Simulation summary

At the r2SCAN+rVV10 level, RbSH·H₂O (space group Cmc2₁) shows an electrons per atom (filled shells, S 3p) of 4.9 and a band centre from the valence band top (filled shells, S 3p) of -1.02 eV.